Simulation summary

compound & space group & case & method & result \\
\hline
Zn3Rh4Mg & R-3m, #166 & - & r2SCAN meta-GGA & C_abs/V of a small sphere in water (400–700 nm) 22 μm²/μm³; C_abs/V of a small sphere in water (700–1350 nm) 6.1 μm²/μm³ \\
HfSe3(001) [P21/m]/SnO(001) [P4/nmm] interface & - & - & r2SCAN+rVV10 & work of separation 0.26 J/m²; shortest interatomic distance across the interface 3.92 angstrom; interface dipole potential 0.42 eV \\
AuAsO4 & C2/c, #15 & using the AuPO4 cell parameters & HSE06 hybrid DFT & calculated Eg (direct) 3.821 eV \\
ZnCsBP2O8 & P-1, #2 & - & HSE06 hybrid DFT & high-frequency dielectric constant 2.41; refractive index 1.55; refractive index anisotropy (Δn) 0.017; below-gap reflectance 0.047; electronic polarisability 14.3 Å³ per formula unit \\